Computed values

B19 MoIr (space group Pmma) was studied in DFT-r2SCAN, where its percent change in lattice parameter a per 1% change in volume equals 0.30, its percent change in lattice parameter b per 1% change in volume equals 0.34 and its Δc/c (%) per 1% ΔV/V equals 0.36. Within DFT-r2SCAN, HgMg2S3 (space group #43) is found to have a percent change in lattice parameter a per 1% change in volume of 0.34, a percent change in lattice parameter b per 1% change in volume of 0.34 and a Δc/c (%) per 1% ΔV/V of 0.31.